Eu2YbN2 in #164 | r2SCAN+rVV10 | magnetic polarization J 1.65 T | spin polarization at the Fermi level 87 %
film of cubic HfRu(110) on orthorhombic YBO$_{3}$(100) | r2SCAN+rVV10 | minimum interfacial distance 2.32 angstrom | interface dipole 2.42 eV
MnZrO$_{3}$ in R$\bar{3}$ | HSE06 hybrid DFT | frequency of the lowest Γ-point optical mode (negative values denote imaginary frequencies) 143.2 1/cm
Na2PtH6 in Fm-3m, Ag on Na's site | r2SCAN with HSE06 band edges | number of unpaired electrons per defect of charge +4 0.00 | number of unpaired electrons per defect of charge +2 0.00 | number of unpaired electrons per defect of charge +1 1 | number of unpaired electrons per defect of charge 0 0.00
Ba$_{3}$Se$_{2}$S in Immm | r2SCAN+rVV10 | DOS effective mass m$_{d}$* of the conduction band 1.0 m0 | 300 K effective density of conduction-band states N$_{C}$ 2.5e+19 per cm³ | splitting between the lowest and second-lowest conduction bands 0.43 eV | hole effective mass 0.86 m0 | valence-band density-of-states effective mass 2.0 m0 | effective density of states for holes at T = 300 K 6.9e+19 per cm³
CaAg$_{2}$Au$_{8}$ in C2/m | r2SCAN meta-GGA | lightness (L*) 87 | a* value 2 | CIE 1976 b* coordinate 21 | colour coordinate C* (CIELAB) 21
Zn$_{0.6}$B$_{0.4}$O$_{1.2}$/GaN heterojunction | r2SCAN with hybrid band edges (remark: a learned potential made the glass) | hole tunneling barrier 1.32 eV
La$_{2}$InO$_{2}$ in I4/mmm | Boltzmann equation in r2SCAN (remark: without scattering by spins) | anisotropy factor κ$_{lat}$(max)/κ$_{lat}$(min) at T = 300 K from the BTE with the r2SCAN meta-GGA 3.65 | 300 K lattice thermal conductivity (LTC) in the lowest-κ direction from r2SCAN Boltzmann transport calculations 1.17 W m⁻¹ K⁻¹ | mean phonon thermal conductivity at 300 K calculated with the r2SCAN functional 3.25 W m⁻¹ K⁻¹